At the r2SCAN with HSE06 band edges level, an aluminum dopant on a silicon site in Zn2SiO4 in No. 122 (remark: further charges may be stable) shows an emission width at 300 K (electron capture at charge 0) of 0.65 eV. At the r2SCAN with HSE06 band edges level, a vacancy on the germanium sublattice in BaRh2Ge4S6 in No. 61 (8c position, (x, y, z) = (0.08, 0.62, 0.92)) (remark: further charges may be stable) shows an emission width at 300 K (hole capture at charge -2) of 0.24 eV. At the r2SCAN with HSE06 band edges level, interstitial hydrogen in InVO4-V shows an emission width at 300 K (hole capture at charge 0) of 0.53 eV. At the r2SCAN with HSE06 band edges level, Ho on Hf's site in monoclinic HfO2 in P21/c shows an emission width at 300 K (electron capture at charge 0) of 0.62 eV. According to r2SCAN with HSE06 band edges, Nb on U's site in Ba2CaUO6 in C2/m has an emission width at 300 K (electron capture at charge 0) of 0.61 eV. According to r2SCAN with HSE06 band edges, an oxygen-on-fluorine antisite in ZnWO3F2 in No. 63 has an emission width at 300 K (electron capture at charge 0) of 0.77 eV. According to r2SCAN+rVV10 with HSE06 band edges, a zirconium dopant on an yttrium site in YAgTe2 in No. 113 has an emission width at 300 K (hole capture at charge 0) of 0.22 eV. At the r2SCAN+rVV10 with HSE06 band edges level, interstitial tellurium in Ba2OTe in No. 129 shows an emission width at 300 K (electron capture at charge +1) of 0.40 eV. At the r2SCAN with HSE06 band edges level, Se on As's site in Cu6Zn3As4S12 in R3 (site 9b at 0.16 0.12 1.0) (remark: further charges may be stable) shows an emission width at 300 K (electron capture at charge 0) of 0.28 eV. At the r2SCAN with HSE06 band edges level, a scandium-on-silver antisite in AgScS2 in No. 164 (remark: further charges may be stable) shows an emission width at 300 K (hole capture at charge +1) of 0.29 eV. At the r2SCAN with HSE06 band edges level, a tungsten dopant on a vanadium site in IrV3O9 in No. 15 (8f lattice site located at 0.12, 0.1, 0.18) (remark: further charges may be stable) shows an emission width at 300 K (hole capture at charge 0) of 0.33 eV. At the r2SCAN with HSE06 band edges level, a vacancy on the oxygen sublattice in BaSrMgSi2O7 in No. 4 (Wyckoff site 2a, x = 0.24, y = 0.69, z = 0.13) (remark: further charges may be stable) shows an emission width at 300 K (electron capture at charge +1) of 0.76 eV. According to r2SCAN with HSE06 band edges, a vacancy on the oxygen sublattice in Li8TaNb7O24 in No. 146 (Wyckoff site 9b, x = 0.02, y = 0.67, z = 0.22) (remark: further charges may be stable) has an emission width at 300 K (hole capture at charge +1) of 0.50 eV. At the r2SCAN+rVV10 with HSE06 band edges level, Tb on Ag's site in Ag2Ga2Te3Se in C2 (remark: further charges may be stable) shows an emission width at 300 K (hole capture at charge 0) of 0.25 eV. At the r2SCAN+rVV10 with HSE06 band edges level, an antimony dopant on a germanium site in Rb2GeS3 in No. 12 shows an emission width at 300 K (electron capture at charge +1) of 0.55 eV. At the r2SCAN+rVV10 with HSE06 band edges level, a sulfur dopant on a chlorine site in RbCdCl3 in No. 62 (4c position, (x, y, z) = (0.47, 0.25, 0.1)) shows an emission width at 300 K (electron capture at charge 0) of 0.57 eV.